Computed values

At the EV93 level, tetragonal Rh$_4$Co (I4/m) (remark: another spin order may be lower) shows a net magnetic moment of 2.67 μB/formula unit.
At the r2SCAN meta-GGA level, hexagonal Gd$_3$Mg$_3$AuTl$_2$ (P-62m) shows a magnetic moment per formula unit of 0.00 μB.
At the HSE06+D3 level, tetragonal Ga$_2$GeTe (I-42d) shows a magnetic moment of 0.00 μB per formula unit.
According to r2SCAN meta-GGA, Co2NiAl (P4/mmm) has a total magnetic moment of 0.00 μB/formula unit.
According to r2SCAN meta-GGA, orthorhombic CeRhSe$_3$ (Pnma) has a magnetic moment of 0.00 μB per formula unit.
According to HSE06 hybrid DFT, rhombohedral TiBi$_2$FeO$_6$ (R3) (remark: another spin order may be lower) has a total magnetic moment of 4.0 μB per formula unit.
At the r2SCAN+rVV10 level, tetragonal LiScGeS$_4$ (P4$_1$22) shows a total magnetic moment of 0.00 μB per formula unit.
At the r2SCAN meta-GGA level, tetragonal V$_2$Mn$_5$Co$_2$Al$_3$ (I4mm) shows a magnetic moment per formula unit of 3.31 μB.
According to r2SCAN meta-GGA, Y2Sc2Pb2C (I4/mmm) has a magnetic moment per formula unit of 0.00 μB.
At the r2SCAN meta-GGA level, tetragonal Cr$_2$Pt$_4$NiPd (I4/mmm) (remark: another spin order may be lower) shows a magnetic moment per formula unit of 7.35 μB.
According to r2SCAN+U, MoO3 (P63cm) has a magnetic moment of 0.00 μB/formula unit.
According to r2SCAN meta-GGA, SnRe2O9 (C2/c) has a total magnetic moment per formula unit of 0.00 μB.